Calculations on Cs3Li2F5 (I4/mmm, no. 139) with DD-r2SCANH with spin-orbit coupling yield a calculated band gap of 10.65 eV.

Calculations on Mn7Co6Al7 (P4/mmm, no. 123) with r²SCAN (remark: the magnetic order is undecided) yield a largest atomic moment of 3.79 μB, a magnetisation of 0.13 T and a size of the spin polarisation at Fermi level of 15 %.

With optB88-vdW, we obtain for Li2PtGa (F-43m, no. 216) a density of states within about 0.2 eV of the Fermi level of 0.346 states/eV per atom and a mean Fermi velocity of 8.473 10⁵ m/s.

With r²SCAN, we obtain for Ti2Mo (I4/mmm, no. 139) a density of 6.42 g/cm³, a cohesive energy of 5.04 eV/atom and a states at Fermi level of 1.22 per eV per atom.